{"compound": "Tl₂SbBi", "space_group": "F4̄3m", "method": "DFT-HSE06", "remark": "doubtful: it includes the strain energy of another functional's geometry", "energy relative to the P-4m2 order [meV/atom]": 0.832}